tetragonal BiCuOS (P4/nmm, no. 129) by r2SCAN shifted to the HSE06 gap+SOC -> refractive index perpendicular to the c axis at 589 nm 3.92, refractive index n in the crystallographic c direction at λ = 589 nm 3.91
triclinic CaNa<sub>2</sub>O<sub>7</sub>P<sub>2</sub> (P-1, no. 2) by r2SCAN shifted to the HSE06 gap -> index of refraction at 22° to the b-axis for a wavelength of 589 nm 1.55, n(589 nm) at 36° from the a axis 1.56, n(589 nm) at 54° from the a axis 1.56